{"compound": "CdSnSbAs", "space_group": "Cc, No. 9", "system": "at 300 K", "method": "r2SCAN+rVV10", "lattice thermal conductivity (a) [W/(m K)]": 5.0, "lattice thermal conductivity (b) [W/(m K)]": 4.6, "lattice thermal conductivity (c) [W/(m K)]": 5.1}
{"compound": "film of ZrB12 (111) on Ba2PCl (0001)", "method": "r2SCAN+rVV10", "remark": "this method failed a lab check: work of separation", "work of separation [J/m²]": 0.639}
{"compound": "TiNbVW", "space_group": "F-43m, No. 216", "system": "+1.5% biaxial strain in the (001) plane, other dimensions held", "method": "PET-OMAD-S (machine-learned potential)", "remark": "without LO-TO splitting", "highest zone-center phonon frequency [cm-1]": 250}
{"compound": "TiSnO3", "space_group": "P4_2/n, No. 86", "method": "r2SCAN+U", "computed least direct gap [eV]": 1.69}
{"compound": "LiSi2B", "space_group": "P42/nmc", "method": "r2SCAN shifted to the HSE06 gap", "computed onset above band gap [eV]": 0.52, "onset of direct absorption at 10 per μm [eV]": 2.39, "direct absorption at 589 nm [per μm]": 0.90, "efficiency of an ideal solar cell 0.5 μm thick by direct absorption [%]": 15.3}
{"compound": "CsCo2S2", "space_group": "I4/mmm, No. 139", "method": "DFT (r2SCAN)", "remark": "the magnetic order is undecided", "net magnetic moment [μB/atom]": 0.0}
{"compound": "TiNiAl6", "space_group": "C2, No. 5", "system": "-0.8% uniaxial strain along [100]", "method": "hybrid DFT (HSE06)", "density of states within about 0.4 eV of the Fermi level [states/eV per atom]": 0.292, "energy relative to the unstrained cell [meV/atom]": 0.468, "uniaxial stress, positive in tension [GPa]": -1.311}
{"compound": "3R-cuprous aluminate", "system": "native Al interstitial", "method": "r2SCAN with HSE06 band edges", "remark": "further charges may be stable", "transition level above valence band (+3/+2) [eV]": 0.73, "transition level below conduction band (+3/+2) [eV]": 2.75, "transition level above valence band (+2/+1) [eV]": 1.69, "transition level below conduction band (+2/+1) [eV]": 1.79}